Calculated properties

According to AMSET (on r2SCAN's bands), DySiO (space group R$\bar{3}$m, no. 166) has a μ$_{n}$ (photodiode) of 43.2 cm2/V·s and a μ$_{h}$ (photodiode) of 49.8 cm2/V·s.
According to AMSET (on r2SCAN's bands), BaGa$_{2}$I$_{6}$ (space group R3, no. 146) (wavelength: 400, thickness: 2000, diameter: 80, bias: 5, gap: HSE06, bands: semilocal) has a μ$_{n}$ (photodiode) of 2.2 cm2/V·s and a μ$_{h}$ (photodiode) of 1.0 cm2/V·s.